Q: What does DFT (PBEsol) give for CuAu2Pd2 (No. 12)?
A: The unit cell volume is 299.0 Å³ and the number of atoms in the cell is 20.

Q: What does DFT (PBE) give for ScAlSi2O7 (C2)?
A: The unit cell volume is 236.4 Å³ and the number of atoms in the cell is 22.

Task: estimate the r²SCAN+rVV10 result for Lu2Sr2S5 (No. 8).
Answer: unit cell volume (Z = 4) 880.6 Å³

Q: What does DFT (r2SCAN) give for NiSi2 (Fm-3m)?
A: The unit cell volume is 156.1 Å³ and the number of formula units Z is 4.

Task: estimate the DFT (r2SCAN) result for HfIn2ZnO6 (No. 146).
Answer: unit cell volume (hexagonal axes) 365.0 Å³, number of formula units Z 3 and volume per atom 12.17 Å³

Task: estimate the r²SCAN+SOC result for KZnSb (P-6m2).
Answer: unit cell volume (3 atoms) 94.53 Å³

Q: What does DFT (r2SCAN) give for Cs2CaMg2S4 (C2/m)?
A: The unit cell volume is 510.6 Å³ and the number of formula units Z is 2.

Q: What does DFT (LDA) give for BaSn5 (P6/mmm)?
A: The unit cell volume is 181.1 Å³, the number of atoms in the cell is 6 and the volume per atom is 30.18 Å³.

Task: estimate the DFT (r2SCAN) result for GdLa3N4 (No. 1).
Answer: unit cell volume (Z = 2) 286.6 Å³ and volume per atom 17.91 Å³

Task: estimate the DFT (r2SCAN) result for MgAl2SnSb4 (I-4).
Answer: unit cell volume (Z = 2) 510.4 Å³

Task: estimate the DFT (PBEsol) result for ZrSnSr2O6 (No. 123).
Answer: unit cell volume 137.8 Å³ and number of formula units Z 1

Q: What does hybrid DFT (HSE06) give for RuZr2Ge2 (No. 127)?
A: The unit cell volume is 172.9 Å³, the number of atoms in the cell is 10 and the volume per atom is 17.29 Å³.

Q: What does DFT (r2SCAN) give for La2CsCl5 (No. 140)?
A: The unit cell volume (Z = 4) is 977.0 Å³.

Q: What does DFT (r2SCAN) give for K3Ti4C8N16 (No. 164)?
A: The unit cell volume is 401.8 Å³ and the number of atoms in the cell is 31.

Task: estimate the hybrid DFT (HSE06) result for Si2O7S (No. 5).
Answer: unit cell volume (Z = 4) 580.8 Å³ and volume per atom 14.52 Å³

Task: estimate the DFT (PBEsol) result for Mo2CrN (P63/mmc).
Answer: unit cell volume 97.17 Å³ and number of atoms in the cell 8